Calculated properties

* Rb2PdPtO4 (Amm2): r²SCAN volume of the unit cell 344.2 Å³, number of atoms in the cell 16
* Pt2ZnAl (P4/mmm): r²SCAN volume of the unit cell 57.00 Å³, number of formula units Z 1, volume per atom 14.25 Å³
* InGa3N2Sb2 (Cm): r²SCAN volume of the unit cell 316.7 Å³, number of atoms in the cell 16, volume per atom 19.80 Å³
* ScTiRu6B (F-43m): PET-MAD-S 1.6 (machine-learned potential) volume of the unit cell 498.2 Å³, number of formula units Z 4
* ZnBeTe2 (P-4m2): r²SCAN volume of the unit cell (Z = 1) 102.1 Å³, volume per atom 25.53 Å³
* PdPt4Au (C2/m): r²SCAN volume of the unit cell (72 atoms) 1122 Å³, volume per atom 15.59 Å³
* Pt5Cu7 (P2): r²SCAN volume of the unit cell (Z = 1) 159.1 Å³
* OsCuAl2 (Cmme): r²SCAN volume of the unit cell (16 atoms) 213.0 Å³, volume per atom 13.31 Å³
* KCaIBr2 (Cmcm): r2SCAN+rVV10 volume of the unit cell 680.8 Å³, number of formula units Z 4
* GeSi4C5 (P3m1): PBEsol volume of the unit cell 106.5 Å³, number of formula units Z 1
* 9R Cu: PBEsol volume of the unit cell (hexagonal axes, 9 atoms) 101.8 Å³
* PdVSi2 (Pmc2_1): PET-OMat-S (machine-learned potential) volume of the unit cell (Z = 2) 115.5 Å³
* CH4O2N2 (P2_12_12_1): r2SCAN+rVV10 volume of the unit cell 285.5 Å³, number of atoms in the cell 36, volume per atom 7.930 Å³
* Mg2Cd2Zn2Se5S (C2): PBEsol volume of the unit cell 597.3 Å³, number of atoms in the cell 24
* ZnSnSe2 (Pna21): r2SCAN+rVV10 volume of the unit cell 412.6 Å³, number of atoms in the cell 16
* spinel HgAl2S4: MACE-MPA-0 (machine-learned potential) volume of the unit cell (56 atoms) 1117 Å³
* HgMn4In2Te4O24 (P-1): r2SCAN+U volume of the unit cell (Z = 1) 423.8 Å³
* TiNbN (P4/nmm): vdW-DF-cx volume of the unit cell (Z = 2) 75.67 Å³, volume per atom 12.61 Å³
* Ta3Ir12Ge2 (P21/m): r²SCAN volume of the unit cell (Z = 4) 1023 Å³, volume per atom 15.04 Å³
* Rh3Pd3Zn3InGa2 (Cmm2): PBEsol volume of the unit cell (24 atoms) 338.2 Å³
* Ge5STe4 (Cm): PET-OMat-S (machine-learned potential) volume of the unit cell (20 atoms) 541.3 Å³, volume per atom 27.07 Å³
* NbWSeTe3 (P3m1): r2SCAN+rVV10 volume of the unit cell (6 atoms) 151.6 Å³
* TaO(PO4) (Pnma): r²SCAN volume of the unit cell 408.5 Å³, number of formula units Z 4
* diamond cubic Si (Fd-3m): PBEsol volume of the unit cell (8 atoms) 161.0 Å³
* MgCdCr4O8 (F-43m): r2SCAN+U volume of the unit cell (56 atoms) 612.6 Å³
* RbAgPuS3 (Cmcm): r2SCAN+rVV10 volume of the unit cell (Z = 4) 611.5 Å³
* Cs5AuAs2 (R-3m): PET-OMat-S (machine-learned potential) volume of the unit cell (hexagonal axes) 1004 Å³, number of atoms in the cell 24
* Fe3Ge (Pm-3m): PBEsol volume of the unit cell (4 atoms) 46.55 Å³
* Re3MoO12 (Cmmm): PET-OMat-S (machine-learned potential) volume of the unit cell (Z = 2) 437.7 Å³
* TmZr2Pd9 (P4/mmm): r²SCAN volume of the unit cell 193.9 Å³, number of formula units Z 1, volume per atom 16.16 Å³
* infinite-layer CaCuO2: PET-OMat-S (machine-learned potential) volume of the unit cell (Z = 1) 48.04 Å³
* SnGeSi14 (P-42m): PBE volume of the unit cell 343.0 Å³, number of formula units Z 1